crystal & space group & method & result \\
\hline
AlCa$_{2}$O$_{4}$ & I4/mmm & r2SCAN & volume of the conventional unit cell 160.4 Å³; number of atoms in the cell 14 \\
TlCsTe & P3m1 & r2SCAN+rVV10 & volume of the conventional unit cell 132.7 Å³; number of atoms in the cell 3; volume per atom 44.24 Å³ \\
CuAgNi & P3m1 & EAM (force field) & volume of the conventional unit cell (3 atoms) 41.36 Å³ \\
Ni2SnBi & P-6m2 & SevenNet-l3i5 (machine-learned potential) & volume of the conventional unit cell 222.5 Å³; number of formula units Z 3; volume per atom 18.55 Å³ \\
Co3NiGe4 & R3 & r2SCAN & volume of the conventional unit cell (hexagonal axes, 24 atoms) 291.6 Å³ \\
GeSiO$_{4}$ & Pmmm & rigid-ion Morse (force field) & volume of the conventional unit cell 106.6 Å³; number of formula units Z 2 \\
double perovskite MoTiSr$_{2}$O$_{6}$ & Fm$\bar{3}$m & PET-OMat-S (machine-learned potential) & volume of the conventional unit cell (40 atoms) 512.5 Å³ \\
SnZrO$_{4}$ & P2$_{1}$/c & PBEsol & volume of the conventional unit cell 136.8 Å³; number of atoms in the cell 12 \\
Sc3ZnAl2 & P4/mmm & r2SCAN+rVV10+SOC & volume of the conventional unit cell (Z = 1) 113.0 Å³ \\
C10H6Cl6HgN2 & P-4b2 & r2SCAN+rVV10 & volume of the conventional unit cell (50 atoms) 739.0 Å³; volume per atom 14.78 Å³ \\
spinel iron orthotitanate & Fd$\bar{3}$m & PET-OMat-S (machine-learned potential) & volume of the conventional unit cell (Z = 8) 643.0 Å³ \\
CoWGe & P$\bar{6}$2m & r2SCAN & volume of the conventional unit cell (9 atoms) 120.1 Å³ \\
Sn$_{2}$La$_{5}$OSe & P4/mmm & r2SCAN+rVV10 & volume of the conventional unit cell (Z = 1) 268.0 Å³ \\
Pt$_{2}$Pd$_{4}$La$_{2}$P & I4/mmm & r2SCAN & volume of the conventional unit cell 338.4 Å³; number of atoms in the cell 18 \\
MnCd$_{3}$Te$_{4}$ & Pmm2 & HSE06 & volume of the conventional unit cell (Z = 1) 277.0 Å³ \\
Au$_{5}$LiO$_{8}$ & P$\bar{4}$m2 & r2SCAN & volume of the conventional unit cell (Z = 1) 182.3 Å³; volume per atom 13.02 Å³ \\
PbPtO4 & C2/m & r2SCAN+rVV10 & volume of the conventional unit cell 148.9 Å³; number of formula units Z 2 \\
PbIrV & F$\bar{4}$3m & LDA & volume of the conventional unit cell 223.4 Å³; number of atoms in the cell 12 \\
trigonal PbCu$_{2}$SiS$_{4}$ & P3$_{1}$ & r2SCAN & volume of the conventional unit cell (Z = 3) 480.0 Å³; volume per atom 20.00 Å³ \\
yttrium monocarbide & C2/m & r2SCAN+rVV10 & volume of the conventional unit cell (Z = 16) 533.4 Å³ \\
ZnNi$_{2}$Sc$_{3}$ & P4/mmm & r2SCAN & volume of the conventional unit cell 99.12 Å³; number of formula units Z 1 \\
Pd$_{3}$Li$_{2}$ & R$\bar{3}$m & r2SCAN & volume of the conventional unit cell (hexagonal axes) 209.6 Å³; number of formula units Z 3 \\
Pd$_{4}$Nb & I4/m & PET-OMAD-S (machine-learned potential) & volume of the conventional unit cell (Z = 2) 149.3 Å³ \\
BeCd4SSe4 & Imm2 & PET-OMat-S (machine-learned potential) & volume of the conventional unit cell 524.7 Å³; number of formula units Z 2; volume per atom 26.24 Å³ \\